Calculated properties

We ran r2SCAN+D3(BJ)-ATM on ordered TiMg₀.₅Zn₀.₅Ga (space group #164) (superlattice with a 2 + 2 repeat) and found that its density of states within about 0.4 eV of the Fermi level is 0.503 states/eV per atom.

When a neutral Pt vacancy (12-fold site) in Pt4Si (space group P4/nmm) (40-atom cell) is calculated with DFT-r2SCAN, the density of states within about 0.4 eV of the Fermi level is 0.613 states/eV per atom.

We ran r2SCAN+SOC on VSn₂PtS₈ (space group #164) (in the unit cell of VSn₂PtSe₈) and found that its density of states within about 0.4 eV of the Fermi level is 0.272 states/eV per atom, its largest spin moment on one atom is 1.585 μB and its largest orbital moment on one atom, in size is 0.027 μB.

When BaLuP₂O₈ (space group #164) is calculated with HSE12s+SOC, the density of states within about 0.4 eV of the Fermi level is 0.600 states/eV per atom.

When Ta₂Ag₉Ni (space group #123) is calculated with PBEsol+SOC (remark: doubtful), the density of states within about 0.4 eV of the Fermi level is 1.160 states/eV per atom.

When Ba₂Pt₂SnSbGe₄ (space group #38) is calculated with LAK (remark: doubtful: the average over energy may be far from the value at the Fermi level itself, and can even change the other way), the density of states within about 0.4 eV of the Fermi level is 0.318 states/eV per atom.

When AlB2-type BaGa₂ (space group #191) is calculated with HSEsol+SOC, the density of states within about 0.4 eV of the Fermi level is 0.447 states/eV per atom.

We ran DFT-HSE06 on TiFeIrZn (space group F-43m) (spins tetrahedral) and found that its density of states within about 0.4 eV of the Fermi level is 0.389 states/eV per atom and its largest spin moment on one atom is 3.055 μB.

When Au₇AgCuSn₃ (space group #44) (uniaxial ε_[010] = +2.4%, ε_⊥ = 0) is calculated with DFT-HSE06, the density of states within about 0.4 eV of the Fermi level is 0.270 states/eV per atom.

When a neutral O interstitial in Mg2Si (space group P4/nmm) (24-atom cell) is calculated with DFT-PBEsol, the density of states within about 0.4 eV of the Fermi level is 0.243 states/eV per atom.

We ran HSE06+D3(BJ) on a neutral tellurium vacancy defect in Ti₃Te₂ (space group #139) (periodic cell with 45 atoms) and found that its density of states within about 0.4 eV of the Fermi level is 0.559 states/eV per atom.

We ran optB86b-vdW on Y₆NbSe₁₂ (space group #148) and found that its density of states within about 0.4 eV of the Fermi level is 0.498 states/eV per atom.

When TaC (space group #189) is calculated with DFT-r2SCAN, the density of states within about 0.4 eV of the Fermi level is 0.500 states/eV per atom.

We ran DFT-HSE06 on zinc on the indium site (site 2 of 8) in In₈N₅As₃ (space group #156) (1 out of 24) and found that its density of states within about 0.4 eV of the Fermi level is 0.072 states/eV per atom.

When C₃GeSi₁₀ (space group #160) is calculated with DFT (LDA), the density of states within about 0.4 eV of the Fermi level is 0.141 states/eV per atom.

We ran DFT-r2SCAN on copper on the nickel site in CaNi₂Zn₃ (space group #191) (1 out of 12) and found that its density of states within about 0.4 eV of the Fermi level is 0.447 states/eV per atom.